Calculated properties

InAlO3 (space group R3m) by rSCAN -> unit cell volume (hexagonal axes) 162.5 Å³, number of atoms in the cell 15, volume per atom 10.83 Å³